Ti2CdO5 [Cmcm, orthorhombic] / Boltzmann equation in the hybrid HSE06 / mean phonon Γ/ω (HSE06, 300 K): 8.7 %